Calculated properties

At the MS2 level, TbInO3 (#185) shows a volume of the conventional unit cell of 420.6 Å³ and a number of formula units Z of 6.
According to r2SCAN+rVV10, Cu2GeSe2S (#44) has a unit cell volume (12 atoms) of 241.9 Å³.
At the MACE-MPA-0 (machine-learned potential) level, Zr4RuCu (#65) shows a unit-cell volume (Z = 2) of 232.0 Å³ and a volume per atom of 19.34 Å³.
At the rev-vdW-DF2 level, LiBa2Zn (#160) shows a unit cell volume (hexagonal axes, 12 atoms) of 478.1 Å³ and a volume per atom of 39.84 Å³.
At the DFT-r2SCAN level, Mg4As2Se (#187) shows a unit-cell volume of 189.9 Å³ and a number of atoms in the cell of 7.
At the DFT-r2SCAN level, Fe4BeP (#164) shows a unit cell volume (6 atoms) of 62.82 Å³.
According to PBEsol+D3(BJ), Cs2InSb (#38) has a unit cell volume (Z = 2) of 350.1 Å³.
At the MS1 level, SrAg2S2 (#139) shows a volume of the unit cell (Z = 2) of 215.0 Å³.
At the r2SCAN+rVV10 level, Al2IrO6 (#162) shows a unit cell volume of 96.03 Å³ and a number of atoms in the cell of 9.
According to N12, La2Co2PbSi (#99) has a cell volume (Z = 1) of 128.0 Å³.
According to DFT-r2SCAN, Rb3AuI2 (#139) has a unit cell volume (Z = 2) of 579.2 Å³.
At the PET-OMAD-S+D3(BJ) (machine-learned potential) level, SiF4 (C2/c) (remark: doubtful: it relaxed to a cell whose proportions differ from the given one's by over 8%) shows a unit cell volume of 299.7 Å³, a number of atoms in the cell of 20 and a volume per atom of 14.99 Å³.
At the SevenNet-0 (machine-learned potential) level, YRu2Si2 (#139) shows a cell volume V of 168.3 Å³ and a number of formula units Z of 2.
According to DFT-PBEsol, GeSc2S2Te2 (#119) has a unit-cell volume (Z = 2) of 339.9 Å³ and a volume per atom of 24.28 Å³.
At the DFT-r2SCAN level, CsAgCrO4 (P1) shows a conventional cell volume of 412.6 Å³ and a number of atoms in the cell of 21.
According to HISS, LiPd2In (#225) has a unit cell volume (Z = 4) of 249.8 Å³.
According to PET-OMat-S (machine-learned potential), Ag4InBi (#146) has a conventional cell volume (hexagonal axes, 18 atoms) of 387.7 Å³.
According to RPBE, Ni4B3 (Pnma) has a unit cell volume of 241.1 Å³ and a number of atoms in the cell of 28.
At the DFT-PBEsol level, MgZn5Se3Te3 (#156) shows a volume of the conventional unit cell of 309.8 Å³ and a number of atoms in the cell of 12.
At the MEAM (force field) level, CoPd (#156) shows a unit cell volume (8 atoms) of 104.6 Å³.
At the DFT-r2SCAN level, Hf2SiO6 (#13) shows a unit cell volume (Z = 8) of 848.2 Å³.
At the r2SCAN+rVV10 level, AlPS3Se (P1) shows a unit-cell volume of 138.4 Å³ and a number of formula units Z of 1.
According to DFT-PBE, VBO3 (#2) has a unit-cell volume of 162.2 Å³ and a number of atoms in the cell of 20.
According to DFT-r2SCAN, Mg4B6O12Se (#217) has a volume of the unit cell (Z = 2) of 461.8 Å³.
According to PBE+U, In3V5O14 (#157) has a cell volume V (22 atoms) of 361.5 Å³.
According to DFT-r2SCAN, Cd4ZnSSe4 (R3m) has a volume of the conventional unit cell (hexagonal axes) of 806.4 Å³, a number of formula units Z of 3 and a volume per atom of 26.88 Å³.
According to DFT-r2SCAN, GaO (#216) has a cell volume (Z = 4) of 109.1 Å³ and a volume per atom of 13.63 Å³.
At the DFT-r2SCAN level, MoIr5 (#65) shows a conventional cell volume of 173.5 Å³ and a number of formula units Z of 2.
At the DFT-r2SCAN level, GaMo3N5 (#166) shows a unit-cell volume (hexagonal axes) of 601.6 Å³, a number of atoms in the cell of 54 and a volume per atom of 11.14 Å³.
At the optB86b-vdW+U level, BaMnAlIn2 (P4/mmm) shows a unit cell volume (Z = 1) of 123.4 Å³.
According to DFT-HSE06, LiIn5O8 (#216) has a conventional cell volume of 734.7 Å³ and a number of atoms in the cell of 56.
At the DFT-PBEsol level, Na2O (Fm-3m) shows a volume of the unit cell (Z = 4) of 169.0 Å³.